DFT results

ZrZnInAl (Pmmm) was studied in PBEsol, where its density of states within about 0.2 eV of the Fermi energy equals 0.260 states/eV per atom, its average Fermi velocity equals 8.019 10⁵ m/s, its G_VRH equals 68.34 GPa, its aggregate Young's modulus Y (VRH) equals 168.3 GPa, its directionally averaged bare plasma frequency equals 5.333 eV and its direction-averaged resistivity scaling figure of merit (ρ_0λ) equals 15.95 10⁻¹⁶ Ω m².
CrCdO2 (R-3m) was studied in PBEsol, where its density of states within about 0.2 eV of the Fermi energy equals 0.505 states/eV per atom, its average Fermi velocity equals 2.679 10⁵ m/s, its spin polarisation near the Fermi level equals 77.28 % and its highest spin moment of any atom equals 2.453 μB.
Hf4Cr (I4/m) was studied in r2SCAN, where its density of states within about 0.2 eV of the Fermi energy equals 1.150 states/eV per atom, its G_VRH equals 32.57 GPa, its aggregate Young's modulus Y (VRH) equals 88.96 GPa, its elastic stiffness coefficient c11 equals 141.5 GPa, its elastic stiffness coefficient c12 equals 100.9 GPa and its elastic stiffness coefficient c13 equals 73.84 GPa.
Within r2SCAN+SOC, Pt2B (P6_3/mmc) (sheared by +3.38% between the [0001] and [11-20] axes) is found to have a density of states within about 0.2 eV of the Fermi energy of 0.545 states/eV per atom, a strain energy E_s of -0.998 meV atom⁻¹ and a shearing stress of -0.544 GPa.
HfAuAl (P-62m) was studied in r2SCAN, where its density of states within about 0.2 eV of the Fermi energy equals 0.321 states/eV per atom.
The (001) facet of V10Mo (C2/m) (t_film = 16.8 Å) was studied in HSE06, where its density of states within about 0.2 eV of the Fermi energy equals 1.016 states/eV per atom.
Within r2SCAN, Sr3Hg2Sn2 (Immm) is found to have a density of states within about 0.2 eV of the Fermi energy of 0.411 states/eV per atom.
CaBi (P4/mmm) was studied in HSE06, where its density of states within about 0.2 eV of the Fermi energy equals 0.307 states/eV per atom and its average Fermi velocity equals 12.82 10⁵ m/s.
Within rev-vdW-DF2, CdGeN2 (R3m) is found to have a density of states within about 0.2 eV of the Fermi energy of 0.141 states/eV per atom.
Within PBEsol, the (001) facet of Pd4Te (P-42_1c) (t_film = 11.5 Å) is found to have a density of states within about 0.2 eV of the Fermi energy of 0.671 states/eV per atom.
Within HSEsol, the (11-20) facet of RhCoPt2 (R-3m) (t_film = 6.7 Å) is found to have a density of states within about 0.2 eV of the Fermi energy of 0.348 states/eV per atom, a spin polarisation near the Fermi level of -28.74 % and a highest spin moment of any atom of 2.387 μB.
Within r2SCAN+rVV10, iron disilicide (I4/mmm) is found to have a density of states within about 0.2 eV of the Fermi energy of 0.350 states/eV per atom, an average Fermi velocity of 5.783 10⁵ m/s, a spin polarisation near the Fermi level of 51.95 %, a highest spin moment of any atom of 1.909 μB and an energy relative to the Cmce phase of 291.9 meV atom⁻¹.
Within HSE06, Ti3Rh2NiGaAl2 (Amm2) is found to have a density of states within about 0.2 eV of the Fermi energy of 0.100 states/eV per atom.
Within HSE06, La2SbTe (R-3m) is found to have a density of states within about 0.2 eV of the Fermi energy of 0.367 states/eV per atom, an average Fermi velocity of 7.029 10⁵ m/s, a G_VRH of 30.47 GPa, an aggregate Young's modulus Y (VRH) of 77.61 GPa, an elastic stiffness coefficient c11 of 97.01 GPa and an elastic stiffness coefficient c12 of 31.17 GPa.
Within PBEsol, In2Ga2N3As (Pmm2) (+2.4% biaxial strain in the (010) plane) is found to have a density of states within about 0.2 eV of the Fermi energy of 0.137 states/eV per atom, a strain energy E_s of 12.07 meV atom⁻¹ and an average in-plane stress (σ_xx + σ_yy)/2 (tensile > 0) of 4.841 GPa.
Within mBEEF, Cd2SnSSe2 (P-3m1) is found to have a density of states within about 0.2 eV of the Fermi energy of 0.061 states/eV per atom.